At the DFT-HSE06 level, O3TiTl2 (space group Pnma, orthorhombic) shows an ion-clamped dielectric constant of 4.88, a refractive index n of 2.21, a birefringence δ of 0.090, a reflectance in the transparent region below the gap of 0.142 and an α_el of 15.6 Å³ per formula unit.
At the DFT-r2SCAN level, Ag5CsNi3 (space group P6/mmm, hexagonal) (remark: the magnetic order is undecided) shows a largest site-resolved magnetic moment of 0.48 Bohr magnetons, a magnetization of 0.08 T, an absolute DOS spin polarization at E_F of 35 % and a min(E_non-FM) − E_FM of 0.0 meV per magnetic atom.
According to DFT-r2SCAN, Hf3O8Sn (space group Pmmm, orthorhombic) has a crystal density of 8.69 g/cm^3, a decomposition energy ΔE_d (compound minus competing phases) of 33 meV atom⁻¹ and an energy of cohesion of 7.04 eV atom⁻¹.
At the DFT-r2SCAN level, FeMn3V4 (space group Pmmm, orthorhombic) shows a ρλ along the worst axis of 12.3 ×10⁻¹⁶ Ω m² and a degree of transport spin polarisation of 71 %.
According to DFT-r2SCAN, B11 AgTi (space group P4/nmm, tetragonal) (remark: doubtful) has a mean density of states in a window of roughly ±0.2 eV centred on E_F of 0.497 states/eV per atom and a ⟨v_F⟩ of 2.739 10⁵ m/s.
According to DFT-r2SCAN, Co2MgO4 (space group Pnma, orthorhombic) has a r2SCAN phonon thermal conductivity in the a direction at 300 K from Boltzmann transport theory of 6.80 W/(m·K), a κ_lat,b (300 K, BTE, r2SCAN) of 26.19 W/(m·K), a c-axis lattice thermal conductivity at 300 K from the Boltzmann transport equation with r2SCAN of 9.64 W/(m·K), a κ-weighted median phonon MFP (r2SCAN, BTE, 300 K) of 23.4 nm, an average lattice thermal conductivity κ_L at 300 K without isotope scattering (Boltzmann transport equation, r2SCAN) of 14.39 W/(m·K) and a four-phonon contribution to the total scattering rate of heat-carrying phonons at 300 K (BTE, r2SCAN) of 8.4 %.
At the r2SCAN+rVV10 level, Br6NpSe4 (space group P-1, triclinic) shows a Np-projected spin moment magnitude from a calculation with spin-orbit coupling of 2.80 Bohr magnetons and a total spin moment M_spin with spin–orbit coupling (SOC) of 2.88 μB per formula unit.
According to r2SCAN+rVV10, Mg3O2Se (space group Cmcm, orthorhombic) has an E_form of -2.39 eV atom⁻¹.
According to HSE06+SOC, hole transport in Ag2CdS4Si (space group Pmn21, orthorhombic) has a thermoelectric power (TEP) at 300 K with doping of 1e+18 per cubic centimetre of 512 μV/K, a thermoelectric power (TEP) at 300 K with doping of 1e+19 per cubic centimetre of 316 μV/K, a thermoelectric power (TEP) at 300 K with doping of 1e+20 per cubic centimetre of 143 μV/K and a thermoelectric power (TEP) at 300 K with doping of 1e+21 per cubic centimetre of 53 μV/K.
According to DFT-r2SCAN, the (010) surface of BiSc2Te (space group Pbcm, orthorhombic) has an E_surf of 0.75 J/m2.
At the DFT-r2SCAN level, HfN4ScY2 (space group P2/m, monoclinic) shows an ε_1 at 633 nm of 1.1 and an imaginary part of the dielectric function at 633 nm of 0.43.
At the DFT-HSE06 level, H6LuN3 (space group R-3c, rhombohedral) shows a cell volume per atom of 8.8 A^3/atom.
At the HSE06+SOC level, CB electrons in Ga4S7Sn (space group Pc, monoclinic) shows a thermoelectric power (TEP) at 600 K with doping of 1e+18 per cubic centimetre of -534 μV/K, a thermoelectric power (TEP) at 600 K with doping of 1e+19 per cubic centimetre of -339 μV/K, a thermoelectric power (TEP) at 600 K with doping of 1e+20 per cubic centimetre of -168 μV/K and a thermoelectric power (TEP) at 600 K with doping of 1e+21 per cubic centimetre of -66 μV/K.
According to DFT-HSE06, the (101) surface of Ta3B2 (space group P4/mbm) (5.8 Å film) (remark: doubtful: it includes the strain energy of another functional's geometry) has an E_surf of 3.97 J/m2.
At the AMSET without the carriers' screening of phonons (r2SCAN's bands fitted to HSE06's, with spin-orbit coupling) level, PbSn3Se4 (space group P21/m) shows a μ_n at 900 K from AMSET of 15 cm2/V·s, a peak n-type thermoelectric power factor S²σ at 900 K from AMSET of 22.0 μW/(cm K²), a thermoelectric power from AMSET for 10¹⁹ electrons/cm³ at 900 K of -445 μV/K, a maximum n-type thermoelectric figure of merit at 900 K for an assumed κ_L of 1.01, a second-best-axis μ_n at 900 K computed with AMSET of 14 cm2/V·s and a polar optical phonon scattering rate of electrons in the pure crystal at 900 K of 198.6 per ps.
According to DFT-r2SCAN, Ca3Al2P4 (space group C2/c) (at 300 K) has a κ_L along a in a single 100 nm grain of 1.9 W/(m·K), a lattice thermal conductivity κ_L of an individual 100 nm crystallite along the b axis of 2.1 W/(m·K) and an intragrain lattice thermal conductivity along c for a grain size of 100 nm of 1.8 W/(m·K).
According to r2SCAN+SOC, hole transport in BiInMg2O6 (space group R3, rhombohedral) has a thermoelectric power (TEP) at 300 K with doping of 1e+18 per cubic centimetre of 786 μV/K, a thermoelectric power (TEP) at 300 K with doping of 1e+19 per cubic centimetre of 588 μV/K, a thermoelectric power (TEP) at 300 K with doping of 1e+20 per cubic centimetre of 390 μV/K and a thermoelectric power (TEP) at 300 K with doping of 1e+21 per cubic centimetre of 195 μV/K.
At the DFT-r2SCAN level, BeCu2GeS4 (space group I-42m, tetragonal) shows a conduction-band effective mass parallel to the ab plane of 0.37 m_0 and an electron mass parallel to the c-axis of 1.1 m_0.
According to r2SCAN+rVV10 with HSE06 band edges, Fm-3m Pd(100) on Pnma BeAl2O4(100) (remark: this method failed a lab check: a barrier's change between two metals on one substrate) has a barrier height Φ_Bn of 5.82 eV and a barrier height Φ_Bp of 2.59 eV.
According to DFT-r2SCAN, N4Ti5Zr (space group C2/m, monoclinic) has a r²SCAN fraction of the positive part of CTE(300 K) compensated by modes with γ_i < 0 of 0.00 % and an α_V/3 at 300 K (r2SCAN, full QHA) of 6.4 ppm/°C.
At the DFT-r2SCAN level, Zr3VFe8 (space group R3m) shows a crystal density of 7.42 g/cm^3, a decomposition energy ΔE_d (compound minus competing phases) of 45 meV atom⁻¹, an energy of cohesion of 5.06 eV atom⁻¹ and an electronic density of states at the Fermi level N(E_F) of 0.82 per eV per atom.
At the MACE-MPA-0 (machine-learned potential) level, La4OTl2 (space group I4/mmm, tetragonal) shows a lowest zone-center optical phonon frequency (negative if imaginary) of 37.75 cm-1.
According to DFT-PBEsol, AlBiO3 (space group C2/m) (-2% biaxial strain in the (001) plane) has an energy at which optical absorption first reaches 10 per micrometre of 3.136 eV, a reflectance R at λ = 589 nm of 20.72 %, an index of refraction n for 589 nm light of 2.671, an extinction coefficient at 589 nm of 0.000, an index of refraction n for 193 nm light of 2.013 and an extinction coefficient at 193 nm of 1.419.
According to DFT-HSE06, Nb at the Ti position (Nb_Ti) in O3PbTi (space group C2/c, monoclinic) (4e site (0, 0.7, 0.25)) has an ε(1+/0) − E_v of 3.35 eV, an E_c − ε(1+/0) of 0.51 eV, an ε(0/1-) − E_v of 3.67 eV and an E_c − ε(0/1-) of 0.18 eV.
According to r2SCAN+rVV10, glassy Si0.78Al0.22O0.451N0.959 (remark: a learned potential made the glass) has a Cahill-Pohl lower limit to the thermal conductivity at 300 K of 1.5 W/(m·K), a high-temperature limit of the Cahill-Pohl minimum thermal conductivity of 2.2 W/(m·K), a compressional wave velocity of 9.14 km/s and a shear wave velocity of 5.25 km/s.
At the DFT-PBEsol level, scheelite-type MoO4Pb (remark: the highest polar mode's) shows a transverse optical phonon frequency at the Γ point of 758 cm-1.
According to DFT-r2SCAN, BaHg2 (space group P6/mmm, hexagonal) has a bulk elastic modulus of 27 GPa.
At the DFT-r2SCAN level, CaRu2 (space group Cmcm, orthorhombic) shows a ρλ along the worst axis of 16.1 ×10⁻¹⁶ Ω m².
At the DFT-PBEsol level, Mg2CdHgSe4 (space group Pm) (remark: without LO-TO splitting) shows a highest phonon wavenumber at q = 0 (without LO–TO splitting) of 294 cm-1.
At the r2SCAN shifted to the HSE06 gap level, CaO12P4Rb2 (space group I-4, tetragonal) shows an ordinary refractive index at 589 nm of 1.57 and a real part of the refractive index for E ∥ c at 589 nm of 1.58.
According to DFT-r2SCAN, Al8Cu (space group I4/mmm, tetragonal) has a bulk elastic modulus of 100 GPa.
At the r2SCAN+SOC level, holes in Sn3TeS8 (space group R-3m) (remark: The undoped crystal's own electrons and holes change the coefficient by 10 μV/K or more up to 10¹⁹ per cm³ at 600 K and up to 10¹⁹ at 900 K, and the second set's often at heavier doping and lower temperature too. Those values, of which some even have their sign reversed, hang on the gap, and on giving electrons and holes the same relaxation time. r2SCAN usually makes a gap too narrow. HSE06 gives these bands a gap of 0.96 eV) shows a thermoelectric power (TEP) at 600 K with doping of 1e+18 per cubic centimetre of 254 μV/K, a thermoelectric power (TEP) at 600 K with doping of 1e+19 per cubic centimetre of 493 μV/K, a thermoelectric power (TEP) at 600 K with doping of 1e+20 per cubic centimetre of 305 μV/K and a thermoelectric power (TEP) at 600 K with doping of 1e+21 per cubic centimetre of 109 μV/K.